r2SCAN predicts that tetragonal TlCuMnSe2 (space group I-4m2, no. 119) has an energy above hull of 0.0 meV/atom, a cohesive energy of 3.45 eV/atom, a density of 6.98 g/cm³ and a formation energy with spin-orbit coupling of -0.569 eV/atom. r²SCAN+rVV10 gives monoclinic KNBr (space group C2/m, no. 12) an energy above hull of 53 meV/atom, a cohesive energy of 3.68 eV/atom and a density of 2.39 g/cm³. r2SCAN predicts that weberite-type Na2Te2O7 has an energy above hull of 0.0 meV/atom, a cohesive energy of 3.80 eV/atom, a density of 5.01 g/cm³ and a formation energy with spin-orbit coupling of -1.369 eV/atom. r²SCAN+rVV10 gives CBrF3 (space group P21/c) an energy above hull of 86 meV/atom, a cohesive energy of 3.81 eV/atom and a density of 2.95 g/cm³. r²SCAN+rVV10 predicts that trigonal SrPa2Se6 (space group P-31m, no. 162) has an energy above hull of 25 meV/atom, a cohesive energy of 5.21 eV/atom, a density of 5.89 g/cm³ and a formation energy with spin-orbit coupling of -1.687 eV/atom. r2SCAN gives monoclinic KLaRhO3 (space group C2/m, no. 12) an energy above hull of 50 meV/atom, a cohesive energy of 5.30 eV/atom and a density of 5.70 g/cm³. r²SCAN+rVV10 gives C16H8N2 (space group P-1) an energy above hull of 248 meV/atom, a cohesive energy of 5.72 eV/atom and a density of 1.46 g/cm³. r2SCAN gives Fr2OsBrClF4 (space group Fmm2) an energy above hull of 19 meV/atom, a density of 6.01 g/cm³ and a formation energy with spin-orbit coupling of -2.097 eV/atom. r²SCAN+U predicts that monoclinic CrMoO4Cl (space group C2/m, no. 12) has an energy above hull of 13 meV/atom and a density of 3.57 g/cm³. r2SCAN gives monoclinic ZnMo2O7 (space group P21, no. 4) an energy above hull of 52 meV/atom, a cohesive energy of 5.23 eV/atom and a density of 3.39 g/cm³. r²SCAN+rVV10 gives Cs3AlBi2 (space group Ibam) an energy above hull of 16 meV/atom, a cohesive energy of 2.35 eV/atom, a density of 5.07 g/cm³ and a formation energy with spin-orbit coupling of -0.479 eV/atom. r²SCAN+U+rVV10 predicts that trigonal RbBiNiBr6 (space group P312, no. 149) has an energy above hull of 50 meV/atom, a density of 4.37 g/cm³ and a formation energy with spin-orbit coupling of -0.960 eV/atom. r2SCAN predicts that orthorhombic Li8Sb2Te (space group Immm, no. 71) has an energy above hull of 23 meV/atom, a cohesive energy of 2.66 eV/atom, a density of 3.35 g/cm³ and a formation energy with spin-orbit coupling of -0.841 eV/atom. r2SCAN gives Ca2SnIrO6 (space group P21/c) an energy above hull of 57 meV/atom, a cohesive energy of 5.30 eV/atom, a density of 6.76 g/cm³ and a formation energy with spin-orbit coupling of -2.157 eV/atom. r2SCAN predicts that YScGe2O7 (space group C2) has an energy above hull of 7 meV/atom, a cohesive energy of 6.06 eV/atom and a density of 4.51 g/cm³. r2SCAN gives monoclinic BaBeUS4 (space group P21/m, no. 11) an energy above hull of 33 meV/atom, a cohesive energy of 5.14 eV/atom, a density of 5.29 g/cm³ and a formation energy with spin-orbit coupling of -1.827 eV/atom. r2SCAN predicts that trigonal LiYbAlCl6 (space group P-31c, no. 163) has an energy above hull of 58 meV/atom, a cohesive energy of 3.77 eV/atom, a density of 3.46 g/cm³ and a formation energy with spin-orbit coupling of -2.091 eV/atom. r²SCAN+rVV10 gives RbAgReBr6 (space group P-31c) an energy above hull of 76 meV/atom, a cohesive energy of 3.07 eV/atom, a density of 4.63 g/cm³ and a formation energy with spin-orbit coupling of -0.740 eV/atom. r2SCAN gives orthorhombic BaSrCuO3 (space group Imm2, no. 44) an energy above hull of 27 meV/atom, a cohesive energy of 4.93 eV/atom and a density of 5.89 g/cm³. r2SCAN gives orthorhombic Na4LiCuF8 (space group Cmmm, no. 65) an energy above hull of 36 meV/atom, a cohesive energy of 3.85 eV/atom and a density of 2.84 g/cm³. r²SCAN+rVV10 predicts that monoclinic NH4(H3PO4)(H2PO4) (space group P21/c, no. 14) has an energy above hull of 0.0 meV/atom, a cohesive energy of 4.22 eV/atom and a density of 2.00 g/cm³. r²SCAN+rVV10 gives C13H11ClF3NO2 (space group P-1) an energy above hull of 291 meV/atom, a cohesive energy of 4.92 eV/atom and a density of 1.67 g/cm³. r²SCAN+U gives orthorhombic Ba2La4CuPtO10 (space group Cmmm, no. 65) an energy above hull of 0.0 meV/atom, a density of 7.42 g/cm³ and a formation energy with spin-orbit coupling of -2.971 eV/atom. r²SCAN+rVV10 gives monoclinic Cs3AgSe (space group P21/m, no. 11) an energy above hull of 51 meV/atom, a cohesive energy of 2.38 eV/atom and a density of 4.59 g/cm³. r²SCAN+rVV10 predicts that C16H20N10O8Zn (space group P-1) has an energy above hull of 223 meV/atom, a cohesive energy of 4.75 eV/atom and a density of 1.58 g/cm³. r2SCAN predicts that orthorhombic Na2TbMoO4(PO4) (space group Ibca, no. 73) (remark: 4f levels left out) has an energy above hull of 23 meV/atom and a density of 4.07 g/cm³. r²SCAN+rVV10 gives tetragonal CsLiMgPo2 (space group I-4m2, no. 119) an energy above hull of 0.0 meV/atom, a cohesive energy of 2.89 eV/atom, a density of 5.49 g/cm³ and a formation energy with spin-orbit coupling of -0.978 eV/atom. r2SCAN predicts that cubic Hf3Ni3Sb4 (space group I-43d, no. 220) has an energy above hull of 47 meV/atom, a cohesive energy of 4.93 eV/atom, a density of 10.76 g/cm³ and a formation energy with spin-orbit coupling of -0.599 eV/atom. r2SCAN predicts that trigonal PuFeZn2H8 (space group P-3m1, no. 164) has an energy above hull of 73 meV/atom, a cohesive energy of 2.59 eV/atom, a density of 7.42 g/cm³ and a formation energy with spin-orbit coupling of -0.118 eV/atom. r²SCAN+rVV10 gives HgPu2Br6 (space group C2/m) an energy above hull of 123 meV/atom, a cohesive energy of 3.49 eV/atom, a density of 5.55 g/cm³ and a formation energy with spin-orbit coupling of -1.563 eV/atom. r²SCAN+rVV10 gives CsCrSnS4 (space group Pm) an energy above hull of 0.0 meV/atom, a cohesive energy of 3.92 eV/atom, a density of 3.84 g/cm³ and a formation energy with spin-orbit coupling of -1.015 eV/atom. r²SCAN+U+rVV10 gives tetragonal NaLiCoBr4 (space group I-4, no. 82) an energy above hull of 65 meV/atom and a density of 3.37 g/cm³.